- C2/m ZnV2O6(201) on Fm-3m LiCl(100), fit 2: r2SCAN+rVV10 work of separation 0.300 J/m², shortest distance across 1.96 Å, interface dipole 0.647 eV
- ordered BaIn2.5Ga1.5 [P-4m2]: PBEsol density of states within about 0.4 eV of the Fermi level 0.295 states/eV per atom
- Sc4NiCu2Zn [R-3m]: r2SCAN electrons per atom (filled shells, Sc 3d) 2.0, band centre from the Fermi level (filled shells, Sc 3d) -1.89 eV, electrons per atom (filled shells, Ni 3d) 8.9, band centre from the Fermi level (filled shells, Ni 3d) -2.07 eV, electrons per atom (filled shells, Cu 3d) 9.7, band centre from the Fermi level (filled shells, Cu 3d) -3.37 eV
- rhombohedral Sb2Te3: HSE06 with spin–orbit coupling undoped Seebeck coefficient (300 K) -24 μV/K